formula	space group	theory	cell volume (6 atoms) [Å³]
V2Pt	I4/mmm	PBE	85.38